Crystal & System & Functional & E$_{form}$ [eV] \\
\hline
A15 V$_3$Au & neutral vacant vanadium site, V-rich limit & r²SCAN & 2.2 \\